Simulation summary

Within r2SCAN with HSE06 band edges, crystalline Al3Mo on amorphous HfO2 with 4.5 O/nm² between them (remark: a learned potential made the glass; doubtful) is found to have a Schottky barrier height for holes of 4.193 eV.